DFT results

Compound  Space group  Method  Result
V2MoB4 (vanadium molybdenum boride)  Immm, orthorhombic  r²SCAN  bare Drude plasma energy 5.20 eV; unscreened plasma energy (minimum over polarisation directions) 4.74 eV; first (lowest) plasmon energy 23.94 eV; Q_LSP (−ε′/ε″) at 633 nm 0.08; total solar absorptance of an opaque surface 39 %; daylight transmittance of a 10 nm film 23 %
Sr-Rh-Ir-Zn compound Sr2RhIrZn6  R-3m, rhombohedral  r²SCAN  bare Drude plasma energy 3.48 eV; unscreened plasma energy (minimum over polarisation directions) 3.19 eV; first (lowest) plasmon energy 11.97 eV; total solar absorptance of an opaque surface 53 %; daylight transmittance of a 10 nm film 41 %; energy width ΔE of the hyperbolic window 0.00 eV
Pt-In compound Pt5In  Cmmm, orthorhombic  r²SCAN  bare Drude plasma energy 4.62 eV; unscreened plasma energy (minimum over polarisation directions) 4.07 eV; first (lowest) plasmon energy 23.75 eV; Q_LSP (−ε′/ε″) at 633 nm 0.40; total solar absorptance of an opaque surface 31 %; daylight transmittance of a 10 nm film 17 %
Ti3P-type Nb3Si  -  r²SCAN  bare Drude plasma energy 1.99 eV; first (lowest) plasmon energy 20.55 eV; total solar absorptance of an opaque surface 39 %; daylight transmittance of a 10 nm film 18 %; energy width ΔE of the hyperbolic window 0.00 eV; mean imaginary part of the interband dielectric function from 800 to 2500 nm 54
Ir4Zn2GaGe  P4/mmm  r²SCAN  bare Drude plasma energy 5.66 eV; unscreened plasma energy (minimum over polarisation directions) 5.61 eV; first (lowest) plasmon energy 19.91 eV; total solar absorptance of an opaque surface 46 %; daylight transmittance of a 10 nm film 27 %; energy width ΔE of the hyperbolic window 0.00 eV
NiSnGe  F-43m  r²SCAN  bare Drude plasma energy 6.17 eV; first (lowest) plasmon energy 16.00 eV; Q_LSP (−ε′/ε″) at 633 nm 0.08; total solar absorptance of an opaque surface 38 %; daylight transmittance of a 10 nm film 16 %; mean imaginary part of the interband dielectric function from 800 to 2500 nm 21
Mg-Pd-Pt compound MgPd4Pt2  C2/m, monoclinic  r²SCAN  bare Drude plasma energy 3.58 eV; unscreened plasma energy (minimum over polarisation directions) 3.25 eV; first (lowest) plasmon energy 22.76 eV; Q_LSP (−ε′/ε″) at 633 nm 0.79; total solar absorptance of an opaque surface 28 %; daylight transmittance of a 10 nm film 21 %
V-Mo-Mn compound V3MoMn2  P4/mmm, tetragonal  r²SCAN  bare Drude plasma energy 3.61 eV; unscreened plasma energy (minimum over polarisation directions) 1.43 eV; first (lowest) plasmon energy 12.37 eV; total solar absorptance of an opaque surface 39 %; daylight transmittance of a 10 nm film 16 %; energy width ΔE of the hyperbolic window 0.00 eV
La-Mg-Fe-Co compound La6Mg2FeCo  R3m, rhombohedral  r²SCAN  bare Drude plasma energy 3.22 eV; unscreened plasma energy (minimum over polarisation directions) 3.16 eV; first (lowest) plasmon energy 10.23 eV; Q_LSP (−ε′/ε″) at 633 nm 0.12; total solar absorptance of an opaque surface 38 %; daylight transmittance of a 10 nm film 29 %
LaLuO2 (lanthanum lutetium oxide)  R-3m, rhombohedral  r²SCAN  bare Drude plasma energy 3.27 eV; unscreened plasma energy (minimum over polarisation directions) 1.53 eV; first (lowest) plasmon energy 14.63 eV; Q_LSP (−ε′/ε″) at 633 nm 0.97; total solar absorptance of an opaque surface 38 %; daylight transmittance of a 10 nm film 48 %
PtAlSe4  P2/m  r2SCAN+rVV10  bare Drude plasma energy 3.34 eV; unscreened plasma energy (minimum over polarisation directions) 0.98 eV; first (lowest) plasmon energy 20.06 eV; onset of interband transitions 0.30 eV; total solar absorptance of an opaque surface 58 %; daylight transmittance of a 10 nm film 40 %
Y-Mg-Cu compound Y4MgCu3  Pmmm, orthorhombic  r²SCAN  bare Drude plasma energy 3.64 eV; unscreened plasma energy (minimum over polarisation directions) 3.29 eV; first (lowest) plasmon energy 11.81 eV; Q_LSP (−ε′/ε″) at 633 nm 0.18; total solar absorptance of an opaque surface 42 %; daylight transmittance of a 10 nm film 39 %
Ir-In compound Ir5In7  I4mm, tetragonal  r²SCAN  bare Drude plasma energy 3.01 eV; unscreened plasma energy (minimum over polarisation directions) 1.84 eV; first (lowest) plasmon energy 12.82 eV; Q_LSP (−ε′/ε″) at 633 nm 0.23; total solar absorptance of an opaque surface 42 %; daylight transmittance of a 10 nm film 28 %
V-Cu compound V3Cu2  I4/mmm, tetragonal  r²SCAN  bare Drude plasma energy 3.26 eV; first (lowest) plasmon energy 15.02 eV; total solar absorptance of an opaque surface 40 %; daylight transmittance of a 10 nm film 16 %; mean imaginary part of the interband dielectric function from 800 to 2500 nm 43
CaRh3Si7 (calcium rhodium silicide)  R-3c, rhombohedral  r²SCAN  bare Drude plasma energy 2.73 eV; unscreened plasma energy (minimum over polarisation directions) 2.32 eV; first (lowest) plasmon energy 19.03 eV; total solar absorptance of an opaque surface 52 %; daylight transmittance of a 10 nm film 27 %; energy width ΔE of the hyperbolic window 0.00 eV
Ca6RhPt  Amm2  r2SCAN+rVV10  bare Drude plasma energy 2.76 eV; unscreened plasma energy (minimum over polarisation directions) 2.40 eV; first (lowest) plasmon energy 9.58 eV; Q_LSP (−ε′/ε″) at 633 nm 0.68; total solar absorptance of an opaque surface 39 %; daylight transmittance of a 10 nm film 44 %
Li2MgRhO4 (lithium magnesium rhodium oxide)  P2/m, monoclinic  r²SCAN  bare Drude plasma energy 1.38 eV; unscreened plasma energy (minimum over polarisation directions) 0.62 eV; first (lowest) plasmon energy 0.80 eV; width of the transparency window above the plasmon 0.79 eV; total solar absorptance of an opaque surface 80 %; daylight transmittance of a 10 nm film 83 %
La-Zn-Al compound La2Zn3Al5  Ibam, orthorhombic  r²SCAN  bare Drude plasma energy 3.62 eV; unscreened plasma energy (minimum over polarisation directions) 2.62 eV; first (lowest) plasmon energy 13.36 eV; total solar absorptance of an opaque surface 39 %; daylight transmittance of a 10 nm film 17 %; energy width ΔE of the hyperbolic window 0.00 eV
Sr-Ru-Pd-Sn compound SrRuPdSn2  P4/nmm, tetragonal  r²SCAN  bare Drude plasma energy 4.12 eV; unscreened plasma energy (minimum over polarisation directions) 2.87 eV; first (lowest) plasmon energy 12.10 eV; Q_LSP (−ε′/ε″) at 633 nm 0.42; total solar absorptance of an opaque surface 41 %; daylight transmittance of a 10 nm film 36 %
Ba-Pd-Cu compound Ba2Pd5Cu5  Pmmm, orthorhombic  r²SCAN  bare Drude plasma energy 4.21 eV; unscreened plasma energy (minimum over polarisation directions) 3.95 eV; Q_LSP (−ε′/ε″) at 633 nm 0.03; total solar absorptance of an opaque surface 46 %; daylight transmittance of a 10 nm film 29 %; energy width ΔE of the hyperbolic window 0.00 eV
Sr-Ir-Ga compound Sr2Ir2Ga3  C2/m, monoclinic  r²SCAN  bare Drude plasma energy 3.23 eV; unscreened plasma energy (minimum over polarisation directions) 2.45 eV; first (lowest) plasmon energy 13.34 eV; Q_LSP (−ε′/ε″) at 633 nm 0.30; total solar absorptance of an opaque surface 47 %; daylight transmittance of a 10 nm film 40 %
Y3Pd2Ge4 (yttrium palladium germanide)  C2/m, monoclinic  r²SCAN  bare Drude plasma energy 3.32 eV; unscreened plasma energy (minimum over polarisation directions) 2.82 eV; first (lowest) plasmon energy 14.78 eV; Q_LSP (−ε′/ε″) at 633 nm 0.08; total solar absorptance of an opaque surface 48 %; daylight transmittance of a 10 nm film 34 %
PdSiTe4  C2/m, monoclinic  r2SCAN+rVV10  bare Drude plasma energy 1.71 eV; unscreened plasma energy (minimum over polarisation directions) 1.64 eV; first (lowest) plasmon energy 17.66 eV; total solar absorptance of an opaque surface 46 %; daylight transmittance of a 10 nm film 23 %; energy width ΔE of the hyperbolic window 0.00 eV
Ca-La-Pd compound Ca2La2Pd3  R-3m, rhombohedral  r²SCAN  bare Drude plasma energy 3.43 eV; unscreened plasma energy (minimum over polarisation directions) 2.99 eV; first (lowest) plasmon energy 10.63 eV; Q_LSP (−ε′/ε″) at 633 nm 0.38; total solar absorptance of an opaque surface 44 %; daylight transmittance of a 10 nm film 39 %
Mo-Rh compound MoRh2  Pnma, orthorhombic  r²SCAN  bare Drude plasma energy 4.04 eV; unscreened plasma energy (minimum over polarisation directions) 3.68 eV; first (lowest) plasmon energy 10.46 eV; total solar absorptance of an opaque surface 32 %; daylight transmittance of a 10 nm film 7 %; energy width ΔE of the hyperbolic window 0.00 eV
Chevrel phase ErMo6S8  -  r²SCAN  bare Drude plasma energy 1.49 eV; unscreened plasma energy (minimum over polarisation directions) 0.99 eV; first (lowest) plasmon energy 21.81 eV; total solar absorptance of an opaque surface 60 %; daylight transmittance of a 10 nm film 24 %; energy width ΔE of the hyperbolic window 0.00 eV
Ba2Pd3AgIn4  P-4m2  r²SCAN  bare Drude plasma energy 4.05 eV; unscreened plasma energy (minimum over polarisation directions) 3.40 eV; first (lowest) plasmon energy 9.98 eV; Q_LSP (−ε′/ε″) at 633 nm 0.97; total solar absorptance of an opaque surface 33 %; daylight transmittance of a 10 nm film 40 %
V-Ru-Rh compound VRu2Rh5  Fmm2, orthorhombic  r²SCAN  bare Drude plasma energy 4.69 eV; unscreened plasma energy (minimum over polarisation directions) 4.04 eV; first (lowest) plasmon energy 10.01 eV; Q_LSP (−ε′/ε″) at 633 nm 0.32; total solar absorptance of an opaque surface 26 %; daylight transmittance of a 10 nm film 8 %
Nd-Tl compound Nd3Tl5  Cmcm, orthorhombic  r²SCAN  bare Drude plasma energy 2.74 eV; unscreened plasma energy (minimum over polarisation directions) 2.52 eV; first (lowest) plasmon energy 11.18 eV; Q_LSP (−ε′/ε″) at 633 nm 0.06; total solar absorptance of an opaque surface 41 %; daylight transmittance of a 10 nm film 21 %
AgAuAl  Cmcm  r²SCAN  bare Drude plasma energy 7.66 eV; unscreened plasma energy (minimum over polarisation directions) 7.15 eV; Q_LSP (−ε′/ε″) at 633 nm 0.60; total solar absorptance of an opaque surface 25 %; daylight transmittance of a 10 nm film 22 %; energy width ΔE of the hyperbolic window 0.00 eV
MnFe2Ru  I4/mmm  r²SCAN  bare Drude plasma energy 4.47 eV; unscreened plasma energy (minimum over polarisation directions) 4.29 eV; first (lowest) plasmon energy 22.85 eV; total solar absorptance of an opaque surface 38 %; daylight transmittance of a 10 nm film 11 %; energy width ΔE of the hyperbolic window 0.00 eV
Ba-Sr-Al compound BaSrAl  I4mm, tetragonal  r²SCAN  bare Drude plasma energy 3.10 eV; unscreened plasma energy (minimum over polarisation directions) 2.40 eV; first (lowest) plasmon energy 8.68 eV; Q_LSP (−ε′/ε″) at 633 nm 0.59; total solar absorptance of an opaque surface 43 %; daylight transmittance of a 10 nm film 47 %